DFT results

Task: estimate the AM05 result for In2GaAlO6 (R3).
Answer: cell volume (hexagonal axes) 331.6 Å³ and number of atoms in the cell 30

Task: estimate the PBEsol result for ZnO (zinc monoxide) (R3m).
Answer: cell volume (hexagonal axes) 213.4 Å³ and number of formula units Z 9